DFT results

Calculations on Na₂SnTeO₆ (R3) (+2% [0001] uniaxial strain, lateral dimensions fixed) with r2SCAN yield a mean distance to the nearest neighbour of 2.031 Å, a shortest distance from Te to its first shell of neighbours of 1.932 Å and a longest distance from Te to its first shell of neighbours of 1.957 Å.
Calculations on MgAs₂O₆ (P-31m) (-2.4% [11-20] uniaxial strain, lateral dimensions fixed) with HSE06 yield a mean distance to the nearest neighbour of 1.837 Å, a shortest distance from O to its first shell of neighbours of 1.800 Å and a longest distance from O to its first shell of neighbours of 1.817 Å.